DFT results

ordered PbZr0.75Ti0.25O3 (Pm), CB electrons by r2SCAN + spin-orbit coupling -> thermopower S with 1e+18 carriers/cm³ at 300 K -421 uV/K, thermopower S with 1e+19 carriers/cm³ at 300 K -236 uV/K, thermopower S with 1e+20 carriers/cm³ at 300 K -138 uV/K, thermopower S with 1e+21 carriers/cm³ at 300 K -79 uV/K
CuInAl4S8 (R3m), evaluated at temperature T = 300 K by r2SCAN meta-GGA -> lattice thermal conductivity 4.8 W/(m·K), isotopically pure lattice thermal conductivity 4.8 W/(m·K), κph with boundary scattering for 100 nm grains 2.7 W/(m·K), lattice thermal diffusivity (D_lat) 2.4 mm²/s, volumetric heat capacity at constant volume 1.96 MJ/(m³ K), specific-heat-weighted anharmonic phonon linewidth in percent of frequency 2.1
Zr4GeC2Se (P-6m2) by r2SCAN+rVV10 -> atomic volume 16 A^3/atom
FeNiRh4In2 (P4/mmm) by r2SCAN meta-GGA -> energy of cohesion 4.77 eV/atom, density 10.65 g/cm3
MgCd3O4 (P-43m), electrons by HSE06 + spin-orbit coupling -> thermopower S with 1e+18 carriers/cm³ at 300 K -312 uV/K, thermopower S with 1e+19 carriers/cm³ at 300 K -135 uV/K, thermopower S with 1e+20 carriers/cm³ at 300 K -37 uV/K
Mg5Zn2Ga5 (C2/m) by r2SCAN meta-GGA -> bare Drude plasma energy 6.65 eV, smallest principal Drude plasma energy ħω_p 6.46 eV, lowest plasmon frequency 13.09 eV, plasmonic FOM (−Re ε/Im ε) at 633 nm 0.66, solar-weighted absorptance of an optically thick sample 21 %, light transmittance τv of a 10 nm layer 12 %
Hf2IrGa (P2_1/m) by r2SCAN meta-GGA -> elastic constant C44 108 GPa, elastic constant C55 58.1 GPa, elastic constant C66 103 GPa, elastic constant C15 36.3 GPa, elastic constant C25 1.4 GPa, elastic constant C35 7.3 GPa
Ba2CuZn (Amm2), (110) facet, 9.8 Å thick by v2-sregTM -> workfunction 2.5 eV
NdAgSeTe (R-3m) by MACE-MPA-0+D3(BJ) (machine-learned potential) -> min. optical phonon freq. at Γ (imag. as negative) 19.15 cm⁻¹
Ca2Ni3Rh (R-3m) by r2SCAN meta-GGA (remark: metallic, and in good metals electrons carry most of the heat) -> Pugh's ratio B/G 2.21, compressional wave velocity 5.28 km s⁻¹, S-wave velocity VS 2.81 km s⁻¹, average speed of sound 3.14 km s⁻¹, θD 374 K, κ_min 0.97 W/(m·K)
BaHgS2 (Pmc21) by r2SCAN meta-GGA -> Kurtz–Perry effective second-harmonic generation coefficient dKP 13.1 pm/V, d_max for E(2ω) ∥ E(ω) 21.5 pm/V, nonlinear optical Miller delta δM 0.098 pm/V
Y2Au4Ga3Ge (P-4m2) by r2SCAN meta-GGA -> 4p orbital population per Ga atom (occupied states) 2.5, centre of gravity of the occupied Ga 4p states with respect to the Fermi energy -3.46 eV, 4s orbital population per Ge atom (occupied states) 1.5, centre of gravity of the occupied Ge 4s states with respect to the Fermi energy -8.77 eV, 4p orbital population per Ge atom (occupied states) 2.9, centre of gravity of the occupied Ge 4p states with respect to the Fermi energy -3.82 eV
ordered Hf0.5Zr0.5S3 (Pm) by r2SCAN+rVV10 and r2SCAN -> maximum thickness-shear electromechanical coupling coefficient k² 0.0 %, highest e31,f under substrate clamping 0.01 C m⁻², largest energy harvesting figure of merit e31,f²/ε 0 GPa
Y3CuGa3Si2 (P-62m) by r2SCAN meta-GGA -> mean net atomic charge of Y from Bader analysis 1.58 e, mean net atomic charge of Cu from Bader analysis -0.67 e, mean net atomic charge of Ga from Bader analysis -0.36 e, mean net atomic charge of Si from Bader analysis -1.49 e
Y3Mg2Zn (P4/mmm) by r2SCAN meta-GGA -> perceptual lightness L* 78, a* 0.00, CIE b* 3, colour coordinate C* (CIELAB) 3
Cu2NiPaO6 (C2/c) by r2SCAN+U -> magnitude of the spin contribution to the copper magnetic moment in the presence of SOC 0.65 μB, magnitude of the spin contribution to the nickel magnetic moment in the presence of SOC 1.09 μB
Mg2SeTe (I-42d), +2.4% biaxial strain in the (001) plane, other dimensions held by DFT (PBEsol) -> total energy per atom referenced to zero strain 8.918 meV/atom, average in-plane normal stress (+ tensile, − compressive) 1.922 GPa
Sr3Cr2HfO9 (C2) by r2SCAN+U -> net magnetic moment μ 0.0 μ_B/atom
Sr2BaBN3 (P4/mmm) by HLE17 (remark: doubtful) -> mh* (harmonic average over directions) 0.924 m₀
BeZnGe2As4 (I-4), CB electrons by r2SCAN + spin-orbit coupling (remark: The undoped crystal's own electrons and holes change the coefficient by 10 μV/K or more up to 10¹⁸ per cm³ at 900 K, and the second set's often at heavier doping and lower temperature too. Those values hang on the gap, and on giving electrons and holes the same relaxation time. r2SCAN usually makes a gap too narrow. HSE06 gives these bands a gap of 1.20 eV) -> thermopower S with 1e+18 carriers/cm³ at 300 K -369 uV/K, thermopower S with 1e+19 carriers/cm³ at 300 K -186 uV/K, thermopower S with 1e+20 carriers/cm³ at 300 K -82 uV/K, thermopower S with 1e+21 carriers/cm³ at 300 K -50 uV/K
ordered MgTe0.75Se0.25 (R3m) by r2SCAN+rVV10 -> bulk modulus K 41 GPa
SrRhAl4Si2 (P4/mmm) by r2SCAN meta-GGA -> enthalpy of formation -0.6 eV/atom
MgSn2Br6 (C2/m) by r2SCAN+rVV10 -> computed band gap 2.8 eV
Pb2HgO2I2 (C2/m) by rVV10 -> min. optical phonon freq. at Γ (imag. as negative) 45.84 cm⁻¹